r2SCAN run on Zn2SiO4-III [Pnma] (remark: without LO-TO splitting) finished: maximum zone-center phonon frequency (no LO-TO splitting) = 1026 cm^-1